According to r²SCAN+rVV10 shifted to the HSE06 gap, Bi3SbS6 (Cmc21) has a calculated absorption threshold measured from the band-gap energy of 0.26 eV, a photon energy at which the direct absorption coefficient reaches 10 μm⁻¹ of 2.10 eV, a coefficient of direct absorption for 589 nm light of 10 per μm and a limiting efficiency of a 0.5-micrometre-thick solar cell based on the direct absorption spectrum of 20.3 %.
According to r²SCAN+rVV10 shifted to the HSE06 gap, Ba2SnSbP (P21/m) has a calculated absorption threshold measured from the band-gap energy of 0.62 eV, a photon energy at which the direct absorption coefficient reaches 10 μm⁻¹ of 1.64 eV, a coefficient of direct absorption for 589 nm light of 20 per μm and a limiting efficiency of a 0.5-micrometre-thick solar cell based on the direct absorption spectrum of 2.0 %.
At the r²SCAN shifted to the HSE06 gap level, Ag2CdTiS4 (I-42m) shows a calculated absorption threshold measured from the band-gap energy of 0.68 eV, a photon energy at which the direct absorption coefficient reaches 10 μm⁻¹ of 2.79 eV, a coefficient of direct absorption for 589 nm light of 0.00 per μm and a limiting efficiency of a 0.5-micrometre-thick solar cell based on the direct absorption spectrum of 10.0 %.
According to r²SCAN shifted to the HSE06 gap, Ca6MnN5 (P63/mcm) has a calculated absorption threshold measured from the band-gap energy of 0.20 eV, a photon energy at which the direct absorption coefficient reaches 10 μm⁻¹ of 2.98 eV, a coefficient of direct absorption for 589 nm light of 0.00 per μm and a limiting efficiency of a 0.5-micrometre-thick solar cell based on the direct absorption spectrum of 11.4 %.
According to r²SCAN shifted to the HSE06 gap with spin–orbit coupling, RaPb2S3 (Immm) has a calculated absorption threshold measured from the band-gap energy of 0.16 eV, a photon energy at which the direct absorption coefficient reaches 10 μm⁻¹ of 2.01 eV, a coefficient of direct absorption for 589 nm light of 14 per μm and a limiting efficiency of a 0.5-micrometre-thick solar cell based on the direct absorption spectrum of 26.5 %.
According to r²SCAN shifted to the HSE06 gap, SrYAgSe2S (Cmcm) has a calculated absorption threshold measured from the band-gap energy of 0.43 eV, a photon energy at which the direct absorption coefficient reaches 10 μm⁻¹ of 3.46 eV, a coefficient of direct absorption for 589 nm light of 0.00 per μm and a limiting efficiency of a 0.5-micrometre-thick solar cell based on the direct absorption spectrum of 6.4 %.
At the r²SCAN+rVV10 shifted to the HSE06 gap level, ordered Rb0.5K0.5InTe2 (I422) shows a calculated absorption threshold measured from the band-gap energy of 0.77 eV, a photon energy at which the direct absorption coefficient reaches 10 μm⁻¹ of 2.86 eV, a coefficient of direct absorption for 589 nm light of 0.00 per μm and a limiting efficiency of a 0.5-micrometre-thick solar cell based on the direct absorption spectrum of 7.6 %.
According to r²SCAN+rVV10 shifted to the HSE06 gap, Cs2CeTb2Se6 (C2/m) (remark: 4f levels left out) has a calculated absorption threshold measured from the band-gap energy of 0.25 eV, a photon energy at which the direct absorption coefficient reaches 10 μm⁻¹ of 2.57 eV, a coefficient of direct absorption for 589 nm light of 0.00 per μm and a limiting efficiency of a 0.5-micrometre-thick solar cell based on the direct absorption spectrum of 15.3 %.
According to r²SCAN shifted to the HSE06 gap with spin–orbit coupling, ordered CsPbI0.5Cl2.5 (Amm2) has a calculated absorption threshold measured from the band-gap energy of 0.07 eV, a photon energy at which the direct absorption coefficient reaches 10 μm⁻¹ of 2.86 eV, a coefficient of direct absorption for 589 nm light of 3.1 per μm and a limiting efficiency of a 0.5-micrometre-thick solar cell based on the direct absorption spectrum of 25.8 %.
According to r²SCAN+rVV10 shifted to the HSE06 gap, FrCmTe2 (P63/mmc) has a calculated absorption threshold measured from the band-gap energy of 0.15 eV, a photon energy at which the direct absorption coefficient reaches 10 μm⁻¹ of 2.74 eV, a coefficient of direct absorption for 589 nm light of 0.74 per μm and a limiting efficiency of a 0.5-micrometre-thick solar cell based on the direct absorption spectrum of 18.8 %.
At the r²SCAN+rVV10 shifted to the HSE06 gap level, Cs2Pm2HfTe6 (C2/m) (remark: 4f levels left out) shows a calculated absorption threshold measured from the band-gap energy of 0.72 eV, a photon energy at which the direct absorption coefficient reaches 10 μm⁻¹ of 2.34 eV, a coefficient of direct absorption for 589 nm light of 0.00 per μm and a limiting efficiency of a 0.5-micrometre-thick solar cell based on the direct absorption spectrum of 11.5 %.
According to r²SCAN shifted to the HSE06 gap, TlMnVS3 (Cmcm) has a calculated absorption threshold measured from the band-gap energy of 0.01 eV, a photon energy at which the direct absorption coefficient reaches 10 μm⁻¹ of 1.48 eV, a coefficient of direct absorption for 589 nm light of 22 per μm and a limiting efficiency of a 0.5-micrometre-thick solar cell based on the direct absorption spectrum of 33.0 %.
According to r²SCAN+rVV10 shifted to the HSE06 gap, Ca(N3)2·2H2O (P21/c) has a calculated absorption threshold measured from the band-gap energy of 0.14 eV, a photon energy at which the direct absorption coefficient reaches 10 μm⁻¹ of 5.98 eV, a coefficient of direct absorption for 589 nm light of 0.00 per μm and a limiting efficiency of a 0.5-micrometre-thick solar cell based on the direct absorption spectrum of 0.0 %.
At the r²SCAN+U shifted to the HSE06 gap level, CaTi2O4-type ferroferric oxide shows a calculated absorption threshold measured from the band-gap energy of 0.18 eV, a photon energy at which the direct absorption coefficient reaches 10 μm⁻¹ of 1.81 eV, a coefficient of direct absorption for 589 nm light of 11 per μm and a limiting efficiency of a 0.5-micrometre-thick solar cell based on the direct absorption spectrum of 23.1 %.
According to r²SCAN shifted to the HSE06 gap, SrBi2IrO6 (P21/c) has a calculated absorption threshold measured from the band-gap energy of 0.04 eV, a photon energy at which the direct absorption coefficient reaches 10 μm⁻¹ of 1.61 eV, a coefficient of direct absorption for 589 nm light of 13 per μm and a limiting efficiency of a 0.5-micrometre-thick solar cell based on the direct absorption spectrum of 28.8 %.
At the r²SCAN+U+rVV10 shifted to the HSE06 gap level, K2MnSnI6 (R-3) shows a calculated absorption threshold measured from the band-gap energy of 0.21 eV, a photon energy at which the direct absorption coefficient reaches 10 μm⁻¹ of 3.01 eV, a coefficient of direct absorption for 589 nm light of 0.00 per μm and a limiting efficiency of a 0.5-micrometre-thick solar cell based on the direct absorption spectrum of 6.6 %.